First-principles data

With r²SCAN, we obtain for intermetallic Sr₂PdIn₂ (space group C2/m) a spectral extent of optical hyperbolicity of 0.00 eV and an average imaginary part of the interband relative permittivity (800–2500 nm) of 33.
Calculations on Mg3Pd2Zn (space group P4/mmm) with r²SCAN yield a spectral extent of optical hyperbolicity of 0.00 eV and an average imaginary part of the interband relative permittivity (800–2500 nm) of 37.
Calculations on intermetallic La₂RhPd₃Sn₄ (space group P4̄m2) with r²SCAN yield a spectral extent of optical hyperbolicity of 0.00 eV and an average imaginary part of the interband relative permittivity (800–2500 nm) of 30.
With r²SCAN, we obtain for BaPdCuSi (space group R3m) a spectral extent of optical hyperbolicity of 0.48 eV and an average imaginary part of the interband relative permittivity (800–2500 nm) of 16.
Calculations on barium gold aluminum silicide (BaAu₄Al₈Si) (space group I4/mmm) with r²SCAN yield a spectral extent of optical hyperbolicity of 0.00 eV and an average imaginary part of the interband relative permittivity (800–2500 nm) of 39.
With r²SCAN, we obtain for intermetallic NbNi₆Ga (space group P4/mmm) a spectral extent of optical hyperbolicity of 0.00 eV and an average imaginary part of the interband relative permittivity (800–2500 nm) of 53.
Calculations on AgZn6Ga (space group Amm2) with r²SCAN yield a spectral extent of optical hyperbolicity of 0.00 eV and an average imaginary part of the interband relative permittivity (800–2500 nm) of 81.
With r²SCAN, we obtain for Ni5Zn (space group P-62m) a spectral extent of optical hyperbolicity of 0.00 eV and an average imaginary part of the interband relative permittivity (800–2500 nm) of 42.
Calculations on intermetallic NbPd₈Cu₂ (space group C2/m) with r²SCAN yield a spectral extent of optical hyperbolicity of 0.00 eV and an average imaginary part of the interband relative permittivity (800–2500 nm) of 64.
With r²SCAN, we obtain for intermetallic Ca₆PdZn₅ (space group Cmmm) a spectral extent of optical hyperbolicity of 0.00 eV and an average imaginary part of the interband relative permittivity (800–2500 nm) of 12.
With r²SCAN, we obtain for intermetallic Ti₂FeCo₃ (space group R3̄m) a spectral extent of optical hyperbolicity of 0.00 eV and an average imaginary part of the interband relative permittivity (800–2500 nm) of 52.
With r²SCAN, we obtain for intermetallic Y₃Mg₂Au₄ (space group Amm2) a spectral extent of optical hyperbolicity of 0.00 eV and an average imaginary part of the interband relative permittivity (800–2500 nm) of 36.